DFT results

We ran r2SCAN+rVV10 on CdSe(100) [F-43m]/NdSF(001) [P4/nmm] and found that its interface separation energy is 0.34 J m-2, its closest atomic contact across the interface is 2.76 Å and its interface dipole potential is 0.42 eV. When CdSiAs2(110) [I-42d]/CdGeAs2(110) [I-42d], coincidence cell 3 is calculated with r2SCAN+rVV10, the interface separation work (W_sep) is 0.97 J m-2, the minimum atom–atom separation across the interface is 2.35 Å and the interface dipole energy is -0.02 eV. When Ag(100) [Fm-3m]/CuS2(100) [Pa-3] is calculated with r2SCAN+rVV10, the interface separation energy is 1.20 J m-2, the closest atomic contact across the interface is 2.57 Å and the contact potential Vc is -0.967 eV. When CaIr2P2(10-10) [P3221]/PbSe(100) [Fm-3m] is calculated with r2SCAN+rVV10, the interface separation energy is 1.04 J m-2 and the closest atomic contact across the interface is 2.45 Å.